Calculated properties

rev-vdW-DF2 gives C1 Cl2 F2 (Fdd2) (external pressure of 1 GPa) an electron band mass of 2.45 m_0.
DFT-r2SCAN predicts that Ag1 S1 Se1 Y1 (P2_1) has an electron band mass of 0.48 m_0.
HSE03 gives cubic perovskite SrSnO3 (biaxially strained by +1.5% in the (111) plane) an electron band mass of 0.22 m_0.
TPSS gives BaPbSn2O6 (Pmm2) an electron band mass of 0.24 m_0.
vdW-DF-cx gives Ca1 Hf3 O9 Pb2 (Cmmm) an electron band mass of 0.56 m_0.
WC predicts that Cd2 Mg1 Se3 (P3m1) has an electron band mass of 0.09 m_0.
DFT-PBEsol gives Ca3 I3 P1 (Pmm2) an electron band mass of 0.68 m_0.
r2SCAN+rVV10 gives Bi1 Se6 Tl3 Tm2 (C2/m) an electron band mass of 0.27 m_0.
r2SCAN+rVV10 predicts that Br5 Na1 Os1 (C2/c) has an electron band mass of 7.90 m_0.
DFT-r2SCAN gives Rb4CuAgP2 (C2/m) (1 + 1 superlattice) an electron band mass of 0.47 m_0.
LDA (VWN) gives cubic perovskite CsMgCl3 an electron band mass of 0.35 m_0.
vdW-DF2 gives C28H30O2S2 (P-1) (external pressure of 3 GPa) an electron band mass of 1.18 m_0.